| formula | symmetry | expt. | theory | result |
|---|---|---|---|---|
| ordered In<sub>0.5</sub>Al<sub>0.5</sub>F<sub>2</sub> | I4/mcm | - | r2SCAN | energy above hull 39 meV/atom; cohesive energy 4.75 eV/atom; density 4.41 g/cm³ |
| δ-gadolinium disilicate | Pnma | Gd2Si2O7 (phase not stated): density = 5.34 g/cm³ | r2SCAN | energy above hull 0.0 meV/atom; cohesive energy 6.83 eV/atom; density 5.51 g/cm³ |
| OsLuBa<sub>2</sub>O<sub>6</sub> | Fm-3m | - | r2SCAN | energy above hull 0.0 meV/atom; cohesive energy 6.14 eV/atom; density 8.55 g/cm³; formation energy with spin-orbit coupling -2.783 eV/atom |
| C13H13ClN2O2 | P21 | - | r2SCAN+rVV10 | energy above hull 191 meV/atom; cohesive energy 4.97 eV/atom; density 1.50 g/cm³ |
| C<sub>5</sub>H<sub>7</sub>CdCl<sub>2</sub>NO<sub>2</sub> | P2<sub>1</sub>2<sub>1</sub>2<sub>1</sub> | - | r2SCAN+rVV10 | energy above hull 251 meV/atom; cohesive energy 4.31 eV/atom; density 2.26 g/cm³ |
| Ti2Ni2AlSb | I-42d | - | r2SCAN | energy above hull 0.0 meV/atom; cohesive energy 4.77 eV/atom; density 6.17 g/cm³; formation energy with spin-orbit coupling -0.631 eV/atom |
| CuLuO<sub>2</sub> | P6<sub>3</sub>/mmc | - | r2SCAN | energy above hull 31 meV/atom; cohesive energy 6.05 eV/atom; density 7.76 g/cm³ |
| CdBiSe<sub>2</sub>Br | Pnma | - | r2SCAN+rVV10 | energy above hull 0.0 meV/atom; cohesive energy 2.84 eV/atom; density 6.86 g/cm³; formation energy with spin-orbit coupling -0.636 eV/atom |